First-principles data

Compound, Theory, Unit cell volume (Z = 4) [Å³]
wittichenite BiCu3S3, r2SCAN, 538.4